Calculated properties

crystal	space group	functional	result
As2 Pd5 Sn1	Immm, #71	PET-MAD-S 1.6 (machine-learned potential)	unit cell volume 271.5 Å³; number of formula units Z 2; volume per atom 16.97 Å³
Cu2 La1 Rh2 Sm1	Imm2, #44	PET-OMat-S (machine-learned potential)	unit cell volume 219.0 Å³; number of formula units Z 2
LaAg2In	Fm-3m	LDA+U	unit cell volume (16 atoms) 347.1 Å³
ZrRh2Cu	Fm-3m	DFT (LDA)	cell volume V 231.2 Å³; number of formula units Z 4
Br4 Cl2 H2 K1 Rb7	Cm, #8	DFT-HSE06	cell volume V 1190 Å³; number of atoms in the cell 32
Al1 Ge3 La1 Ru4	I4mm, #107	DFT-r2SCAN	volume of the conventional unit cell 293.6 Å³; number of atoms in the cell 18; volume per atom 16.31 Å³
AuCd-type MoPt	-	PBE0	volume of the conventional unit cell (4 atoms) 59.64 Å³
Ag23 Cd15 S9 Zn6	P4̄m2, #115	r2SCAN+rVV10	volume of the conventional unit cell (53 atoms) 1022 Å³
In1 La2 Ru1	Cmcm, #63	DFT-r2SCAN	unit cell volume 461.8 Å³; number of formula units Z 4
SrSn3	Pm-3m	MACE-MPA-0 (machine-learned potential)	conventional cell volume (Z = 1) 116.0 Å³
Ca4BiTe2Br	Cccm	DFT-r2SCAN	conventional cell volume (32 atoms) 1036 Å³
Al6 Hf1 V1	P4/mmm, #123	r2SCAN+SOC	volume of the unit cell (Z = 1) 125.8 Å³
Fe1 O6 Pd1 Sr2	R3̄, #148	DFT-r2SCAN	conventional cell volume (hexagonal axes, Z = 3) 352.5 Å³; volume per atom 11.75 Å³
Hf1 Ni1 O5 Ti1	Pnma, #62	r2SCAN+U	unit cell volume 391.7 Å³; number of formula units Z 4; volume per atom 12.24 Å³
cubic Li3Bi	Fm-3m	PBEsol+SOC	cell volume (16 atoms) 294.8 Å³
Cd2 Hg1 Mg2 Se1 Te4	Cm, #8	DFT-PBEsol	unit cell volume (20 atoms) 651.6 Å³
F24 Fe8 K3	Cmmm, #65	r2SCAN+U+rVV10	conventional cell volume (Z = 2) 1008 Å³; volume per atom 14.40 Å³
Pt2GeSi	P21/m	PET-OMat-S (machine-learned potential)	unit cell volume 128.8 Å³; number of formula units Z 2
S1 Zr2	Pnnm, #58	DFT-PBEsol	unit-cell volume (Z = 12) 648.4 Å³
Cu3 Nb3 Ni1 Ti1	Pmm2, #25	DFT-PBEsol	conventional cell volume 115.0 Å³; number of atoms in the cell 8
CoBi3	P21/c	r2SCAN+rVV10	conventional cell volume 416.8 Å³; number of formula units Z 4; volume per atom 26.05 Å³
F7 Nb1 Yb1	P2₁/m, #11	DFT-r2SCAN	conventional cell volume (18 atoms) 275.9 Å³
Dy1 In5 Pd1	P4/mmm, #123	DFT-r2SCAN	conventional cell volume 162.4 Å³; number of atoms in the cell 7
Hg1 K1 Li1 Te2	I4̄m2, #119	r2SCAN+rVV10	cell volume 304.1 Å³; number of atoms in the cell 10
Sc2 Zn1	I4/mmm, #139	vdW-DF3-opt2	cell volume V 121.9 Å³; number of formula units Z 2; volume per atom 20.32 Å³
Nb2 Se5	P2/m, #10	DFT-PBE	unit cell volume (Z = 1) 202.6 Å³
Bi1 S3 Sb1	Cm, #8	PBE+D3	volume of the conventional unit cell 507.6 Å³; number of atoms in the cell 20
HfTaZr2Si4	Pmmm	PET-MAD-S 1.6 (machine-learned potential)	volume of the unit cell (Z = 1) 139.9 Å³
Cd3 Mg1 S4	R3m, #160	DFT-PBEsol	cell volume V (hexagonal axes) 581.5 Å³; number of atoms in the cell 24; volume per atom 24.23 Å³
Ge3 Mo2 Si5 V2	Amm2, #38	MACE-MPA-0 (machine-learned potential)	unit cell volume 330.6 Å³; number of atoms in the cell 24
Ca1 Ga1 Ge1 Pd1	R3m, #160	PET-MAD-S 1.6 (machine-learned potential)	unit cell volume (hexagonal axes) 248.9 Å³; number of atoms in the cell 12; volume per atom 20.74 Å³
Ag1 Cu1 In2 S4	I4̄, #82	DFT-r2SCAN	volume of the conventional unit cell (Z = 2) 365.3 Å³; volume per atom 22.83 Å³